Calculated properties

O4TeZn (space group Pnc2); DFT (r2SCAN) (remark: signs depend on the cell's orientation); electro-optical coefficient r51 -1.52 pm/V; electro-optical coefficient r42 -1.45 pm/V; electro-optical coefficient r13 -1.28 pm/V; electro-optical coefficient r23 -0.96 pm/V; electro-optical coefficient r33 -0.46 pm/V
Ba2F4MoO3 (space group Cc); DFT (r2SCAN) (remark: signs depend on the cell's orientation); electro-optical coefficient r13 4.51 pm/V; electro-optical coefficient r11 -3.97 pm/V; electro-optical coefficient r42 1.97 pm/V; electro-optical coefficient r62 -0.57 pm/V
tellurium disulfide (space group C2); r2SCAN and r2SCAN+rVV10 (remark: signs depend on the cell's orientation); electro-optical coefficient r22 -21.9 pm/V; electro-optical coefficient r61 5.57 pm/V; electro-optical coefficient r12 5.38 pm/V; electro-optical coefficient r43 -5.03 pm/V; electro-optical coefficient r32 -4.85 pm/V; electro-optical coefficient r63 3.69 pm/V
strontium dithionate (space group R3); r2SCAN and r2SCAN+rVV10 (remark: signs depend on the cell's orientation); electro-optical coefficient r22 -2.49 pm/V; electro-optical coefficient r33 -0.40 pm/V; electro-optical coefficient r13 0.21 pm/V; electro-optical coefficient r51 0.10 pm/V; electro-optical coefficient r41 0.09 pm/V; electro-optical coefficient r11 -0.04 pm/V